With r2SCAN with spin–orbit coupling, we obtain for holes in the valence band of monoclinic Ba4Mg(CN2)4F2 (space group P2_1/c) a maximum PF/τ at 300 K of 7.4 ×10¹⁰ W/(m K² s), a maximum PF/τ at 600 K of 11 ×10¹⁰ W/(m K² s) and a maximum PF/τ at 900 K of 11 ×10¹⁰ W/(m K² s).